At the BLYP level, the W-Al compound WAl₄ [Cm, monoclinic] shows a cell volume V of 505.8 Å³ and a number of formula units Z of 6.
At the rSCAN level, the niobium tungsten carbide NbWC [P4/nmm, tetragonal] shows a volume of the unit cell of 78.79 Å³ and a number of atoms in the cell of 6.
According to DFT (PBEsol), the calcium telluride CaTe₃ [P4/mmm, tetragonal] has a unit cell volume (Z = 1) of 126.8 Å³.
At the MACE-MPA-0 (machine-learned potential) level, ScCu2Ag3 [Imm2] shows a unit cell volume (12 atoms) of 201.1 Å³ and a volume per atom of 16.76 Å³.
At the r2SCAN meta-GGA level, Mg3Pt4Sn [I4/mmm] shows a unit cell volume (Z = 2) of 257.1 Å³.
According to r2SCAN+rVV10, InGa3BiSb3 [R3m] has a cell volume V (hexagonal axes) of 737.0 Å³ and a number of atoms in the cell of 24.
At the r2SCAN meta-GGA level, the radium indium selenide RaIn₄Se₇ [C2/c, monoclinic] shows a conventional cell volume (Z = 4) of 1651 Å³.
At the HSE03 level, the Mn-Co-Sn compound Mn₂CoSn [F4̄3m, cubic] shows a cell volume V (Z = 4) of 244.5 Å³ and a volume per atom of 15.28 Å³.
At the DFT (PBE) level, the barium lead zirconium oxide BaPbZr₂O₆ [Pm, monoclinic] shows a unit cell volume of 151.1 Å³, a number of formula units Z of 1 and a volume per atom of 15.11 Å³.
According to r2SCAN+rVV10, the mercury zinc oxide HgZn₅O₆ [P31m, trigonal] has a volume of the conventional unit cell (Z = 1) of 149.9 Å³ and a volume per atom of 12.49 Å³.
According to DFT (PBE), Cs₂Pb₂Cl₃I₃ [Pmm2, orthorhombic] has a volume of the conventional unit cell (10 atoms) of 452.7 Å³.
At the optB88-vdW level, rock-salt SrTe [Fm3̄m, cubic] shows a unit cell volume of 297.8 Å³ and a number of formula units Z of 4.
According to r2SCAN meta-GGA, KGaSi₃O₈ feldspar [P1̄, triclinic] has a unit cell volume of 371.3 Å³ and a number of atoms in the cell of 26.
At the r2SCAN meta-GGA level, K4Ta2O7 [C2/m] shows a cell volume V of 508.6 Å³, a number of formula units Z of 2 and a volume per atom of 19.56 Å³.
At the r2SCAN meta-GGA level, the yttrium scandium aluminum nitride YScAl₂N₄ [C2/m, monoclinic] shows a cell volume V of 171.3 Å³ and a number of formula units Z of 2.
According to MACE-MPA-0 (machine-learned potential), the silver aluminum oxide AgAlO₂ [P6₃/mmc, hexagonal] has a conventional cell volume of 92.15 Å³ and a number of formula units Z of 2.
At the r2SCAN+D3(BJ)-ATM level, HfGeO₄ [I4₁/amd, tetragonal] shows a cell volume (24 atoms) of 277.3 Å³.
According to r2SCAN meta-GGA, the Ba-Zn-Al compound Ba₂Zn₃Al₅ [P4̄m2, tetragonal] has a unit cell volume (Z = 1) of 227.5 Å³ and a volume per atom of 22.75 Å³.
At the DFT (PBEsol) level, W2O3Se3 [Cmmm] shows a unit cell volume of 325.1 Å³ and a number of formula units Z of 2.
According to DFT-LDA, SnGeSb₈Se₁₄ [P2/m, monoclinic] has a unit cell volume (24 atoms) of 601.8 Å³.
According to HISS+SOC, W₂Mo₂Si₇Ge [I4mm, tetragonal] has a cell volume V of 319.4 Å³ and a number of formula units Z of 2.
According to DFT (PBEsol), the strontium titanium hafnium oxide SrTi₂HfO₆ [P6̄m2, hexagonal] has a unit cell volume (Z = 1) of 132.4 Å³ and a volume per atom of 13.24 Å³.
At the r2SCAN+U level, Ba15Cu8CdW8O48 [P-4m2] shows a conventional cell volume (Z = 1) of 1075 Å³.
At the r2SCAN meta-GGA level, cubic CsGeBr₃ [Pm3̄m, cubic] shows a unit cell volume of 171.5 Å³, a number of formula units Z of 1 and a volume per atom of 34.30 Å³.
At the r2SCAN+rVV10 level, MgGeO₃ [P2₁/m, monoclinic] shows a conventional cell volume (Z = 2) of 118.7 Å³ and a volume per atom of 11.87 Å³.
At the r2SCAN meta-GGA level, the strontium magnesium silver silicide SrMgAg₂Si₂ [P3̄m1, trigonal] shows a volume of the conventional unit cell of 124.5 Å³ and a number of atoms in the cell of 6.
According to HSE06+D3(BJ), AlTeAt [P1̄, triclinic] has a cell volume (6 atoms) of 206.8 Å³.
According to PET-OMat-S (machine-learned potential), the potassium sodium gold carbide KNa₂Au₃C₆ [C2/m, monoclinic] has a unit-cell volume of 507.4 Å³ and a number of atoms in the cell of 24.
According to r2SCAN meta-GGA, the cadmium manganese sulfide Cd₃MnS₄ [P3m1, trigonal] has a unit cell volume (Z = 1) of 195.5 Å³.
According to r2SCAN meta-GGA, the La-Au-Sn compound La₂Au₅Sn₃ [C2/c, monoclinic] has a unit cell volume of 954.8 Å³ and a number of formula units Z of 4.
According to r2SCAN meta-GGA, Ta3B4 [Immm] has a conventional cell volume (14 atoms) of 144.3 Å³.
According to DFT-LDA, the indium aluminum selenide In₃AlSe₄ [I4̄2m, tetragonal] has a cell volume of 397.9 Å³ and a number of atoms in the cell of 16.